DFT results

Q: What does r2SCAN give for the (001) surface plane of CrP2O7 (space group P21, No. 4)?
A: The surface formation energy is 0.72 J/m2.

Q: What does r2SCAN+rVV10 give for MgZn2Te3 (space group Cc)?
A: The modulus of elasticity in shear is 19.7 GPa, the Young's modulus is 51.9 GPa, the Poisson's coefficient ν is 0.32, the calculated density is 4.99 g/cm³, the inverse volume compressibility is 47.0 GPa and the universal anisotropy is 0.75.

Task: estimate the r2SCANh result for Li2CaTe2 (space group P-3m1, No. 164).
Answer: calculated minimum direct band gap 4.28 eV and calculated density 3.84 g/cm³

Q: What does r2SCAN give for Hg3OCl4 (space group P213, No. 198) (at 300 K)?
A: The size of cubic forces relative to harmonic forces in per cent for classical thermal motion is 22, the percent 4-phonon contribution to τ⁻¹ of heat-carrying phonons is 20 and the tunnelling contribution as a percentage of thermal conductivity is 44.